monoclinic BaNiAtO6 (C2), T/K = 600; r²SCAN+U; median phonon mean free path for heat conduction: 11 nm; thermal-conductivity-weighted median phonon group velocity: 2.3 km/s; median phonon scattering time for heat-carrying modes: 4.9 ps
Ba2Ag7Zn (P-4m2); r2SCAN; mean Ba Bader volume: 28.1 Å³; mean Ag Bader volume: 24.4 Å³; mean Zn Bader volume: 20.1 Å³
tetragonal NiAuSn (I4/mmm); PBEsol; D(E) averaged from about 0.2 eV below to about 0.2 eV above E_F: 0.662 states/eV per atom
FeNiRh2 (I-4m2); r2SCAN; bare plasma frequency ω_pl: 4.44 eV; rms Fermi velocity ⟨v_F²⟩^(1/2): 2.97 ×10⁵ m/s; interconnect figure of merit ρλ: 9.32 ×10⁻¹⁶ Ω m²; min. plasma freq.: 4.27 eV; largest principal plasma frequency: 4.52 eV; best-axis ρλ: 8.83 ×10⁻¹⁶ Ω m²
hcp Ag (P63/mmc), +2% biaxial strain in the (11-20) plane, other dimensions held; GFN1-xTB (tight binding); lowest zone-centre optic mode frequency (negative when imaginary): 54.02 cm-1
hexagonal CsPd2Sb (P6_3/mmc); r²SCAN+rVV10; second-largest principal plasma energy ħω_p as a fraction of the largest: 1; flat-surface solar absorptance: 51 %; visible light transmittance of a film 10 nm thick: 60 %; LSPR quality factor −ε′/ε″ (λ = 633 nm): 0.00; reflectivity at 633 nm: 40 %; difference in %R between polarizations (λ = 633 nm): 25 points
orthorhombic Co7Ni5 (Pmm2), under uniaxial strain of +3% in the [001] direction, other dimensions fixed; HISS (remark: doubtful); E(ε) − E(0): -26.08 meV/atom; applied uniaxial stress (σ > 0 for tension): 4.473 GPa
rhombohedral Sb2Ga2Se3Te3 (R3m); rev-vdW-DF2; calculated E_g: 0.0 eV